DFT results

DFT (r2SCAN) predicts that Ti4RuS8 (No. 12) has an unscreened plasma frequency of 2.17 eV, a r.m.s. Fermi speed of 2.80 ×10⁵ m/s, a product of resistivity and mean free path of 30.8 ×10⁻¹⁶ Ω m², a minimum unscreened plasma frequency of 1.47 eV, a maximum plasma frequency of 2.67 eV and a ρλ along the most favorable axis of 21.2 ×10⁻¹⁶ Ω m².